DFT (r2SCAN) gives MgAg2ZnIn in P3m1, no. 156 a ρλ product along the least favorable axis of 13.4 ×10⁻¹⁶ Ω m².

DFT (r2SCAN) predicts that La2Ag3AuSn4 in P-4m2, no. 115 has a ρλ product along the least favorable axis of 27.3 ×10⁻¹⁶ Ω m².

DFT (r2SCAN) predicts that Pt2PdGa in Fmmm has a ρλ product along the least favorable axis of 14.2 ×10⁻¹⁶ Ω m².

DFT (r2SCAN) gives BaMgPd in Pnma a ρλ product along the least favorable axis of 32.3 ×10⁻¹⁶ Ω m².

DFT (r2SCAN) gives La6Cu2C in P2_1/c, no. 14 a ρλ product along the least favorable axis of 41.6 ×10⁻¹⁶ Ω m².

DFT (r2SCAN) gives LaSc5Al3 in P6_3/mcm, no. 193 a ρλ product along the least favorable axis of 43.2 ×10⁻¹⁶ Ω m².

DFT (r2SCAN) gives HfZrCoSi2 in C2/m, no. 12 a ρλ product along the least favorable axis of 62.6 ×10⁻¹⁶ Ω m².

DFT (r2SCAN) predicts that BaNiSi3 in Cmcm has a ρλ product along the least favorable axis of 33.5 ×10⁻¹⁶ Ω m².

DFT (r2SCAN) predicts that LaPdCu4 in P-6m2, no. 187 has a ρλ product along the least favorable axis of 20.6 ×10⁻¹⁶ Ω m².

DFT (r2SCAN) predicts that La2MgIr4Ge3 in P-4m2, no. 115 has a ρλ product along the least favorable axis of 18.1 ×10⁻¹⁶ Ω m².

DFT (r2SCAN) gives Pd4Au4Zn in I4/mmm, no. 139 a ρλ product along the least favorable axis of 11.7 ×10⁻¹⁶ Ω m².

DFT (r2SCAN) gives Sc2Hf5Zr5 in C2/m, no. 12 a ρλ product along the least favorable axis of 13.8 ×10⁻¹⁶ Ω m².

r2SCAN+rVV10 gives In3Te4 in R-3m, no. 166 a ρλ product along the least favorable axis of 130 ×10⁻¹⁶ Ω m².

DFT (r2SCAN) predicts that Sc5IrPt4 in P4/mmm has a ρλ product along the least favorable axis of 12.3 ×10⁻¹⁶ Ω m² and a transport spin polarization of 7 %.

DFT (r2SCAN) predicts that Sc2ZrRu3 in P4/mmm, no. 123 has a ρλ product along the least favorable axis of 9.68 ×10⁻¹⁶ Ω m².

DFT (r2SCAN) predicts that Au2ZnBi in P2_1/m, no. 11 has a ρλ product along the least favorable axis of 14.0 ×10⁻¹⁶ Ω m².

r2SCAN+rVV10 gives AsTe in P-3m1, no. 164 a ρλ product along the least favorable axis of 577 ×10⁻¹⁶ Ω m².

DFT (r2SCAN) predicts that ThMoB4 in Cmmm, no. 65 has a ρλ product along the least favorable axis of 36.3 ×10⁻¹⁶ Ω m² and a transport spin polarization of -11 %.

DFT (r2SCAN) gives Ga8Al in P-1, no. 2 a ρλ product along the least favorable axis of 9.63 ×10⁻¹⁶ Ω m².

DFT (r2SCAN) predicts that TiNiAg in I4mm, no. 107 has a ρλ product along the least favorable axis of 29.3 ×10⁻¹⁶ Ω m².

DFT (r2SCAN) predicts that ScAuSi in P-62m has a ρλ product along the least favorable axis of 97.4 ×10⁻¹⁶ Ω m².

DFT (r2SCAN) gives Li2Mg2PdAuGa2 in P-4m2, no. 115 a ρλ product along the least favorable axis of 11.9 ×10⁻¹⁶ Ω m².

DFT (r2SCAN) gives CaIrZnGa in C2/m, no. 12 a ρλ product along the least favorable axis of 40.9 ×10⁻¹⁶ Ω m².

DFT (r2SCAN) gives C36 ZrFe2 in P6_3/mmc, no. 194 a ρλ product along the least favorable axis of 19.5 ×10⁻¹⁶ Ω m² and a transport spin polarization of 27 %.